Computed values

niobium monosulfide (NbS) (space group P-6m2), (0001) biaxial strain, ε = +1.5% by WC → density of states within about 0.2 eV of the Fermi level 0.653 states/eV per atom, mean Fermi velocity 5.379 10⁵ m/s
Al2NiCo (space group Cm) by HSE06 → density of states within about 0.2 eV of the Fermi level 0.330 states/eV per atom, mean Fermi velocity 5.270 10⁵ m/s
ordered C2Ge1.5Si1.5 (space group Imm2) by r²SCAN → density of states within about 0.2 eV of the Fermi level 0.095 states/eV per atom
ordered Ta0.25Nb0.75 (space group P2/m), in the TaMo3 lattice by LDA (VWN) → density of states within about 0.2 eV of the Fermi level 1.333 states/eV per atom
Cu2AgMg3 (space group P4/mmm) by HSE06 → density of states within about 0.2 eV of the Fermi level 0.260 states/eV per atom
Zr3SSeTe4 (space group P3m1) by LDA → density of states within about 0.2 eV of the Fermi level 0.308 states/eV per atom
AgAuSc, (110) surface slab, approximately 7 Å thick by WC → density of states within about 0.2 eV of the Fermi level 0.722 states/eV per atom
AuTa3 (space group P4/mmm) by r²SCAN → density of states within about 0.2 eV of the Fermi level 0.862 states/eV per atom, mean Fermi velocity 3.928 10⁵ m/s, shear modulus (Hill average) 60.87 GPa, Young's modulus (Hill average) 166.3 GPa, elastic constant C11 267.8 GPa, elastic constant C12 198.8 GPa
Zr6C (space group P-31m) by SOGGA → density of states within about 0.2 eV of the Fermi level 0.951 states/eV per atom
Zn2RuSc2 (space group I4/mmm) by optB88-vdW (remark: doubtful) → density of states within about 0.2 eV of the Fermi level 0.326 states/eV per atom
Pb2GaAu2 (space group Cmc2_1) by r2SCAN+SOC → density of states within about 0.2 eV of the Fermi level 0.279 states/eV per atom
Ni5AgPtFe (space group P4/mmm) by r²SCAN → density of states within about 0.2 eV of the Fermi level 0.855 states/eV per atom, spin polarisation near the Fermi level -65.74 %, largest spin moment on one atom 3.183 μB